First-principles data

| compound | symmetry | functional | result |
|---|---|---|---|
| HfZr6Nb | Amm2 | DFT-r2SCAN | energy above hull 89 meV/atom; cohesive energy 5.79 eV/atom; states at Fermi level 0.86 per eV per atom; unenhanced Sommerfeld coefficient 16.24 mJ/(mol K²); density 7.56 g/cm³; formation energy with spin-orbit coupling 0.076 eV/atom |
| orthorhombic Zn3PtCa4 | Pmm2, #25 | DFT-r2SCAN | energy above hull 25 meV/atom; cohesive energy 2.78 eV/atom; states at Fermi level 0.66 per eV per atom; unenhanced Sommerfeld coefficient 12.48 mJ/(mol K²); density 4.54 g/cm³; formation energy with spin-orbit coupling -0.465 eV/atom |
| monoclinic Ga6ZnAg | C2/m, #12 | DFT-r2SCAN | energy above hull 103 meV/atom; cohesive energy 2.58 eV/atom; states at Fermi level 0.31 per eV per atom; unenhanced Sommerfeld coefficient 5.92 mJ/(mol K²); density 6.74 g/cm³ |
| orthorhombic Zn3Pd4Y2 | Cmce, #64 | DFT-r2SCAN | energy above hull 10 meV/atom; cohesive energy 3.99 eV/atom; states at Fermi level 0.38 per eV per atom; unenhanced Sommerfeld coefficient 8.19 mJ/(mol K²); density 8.41 g/cm³ |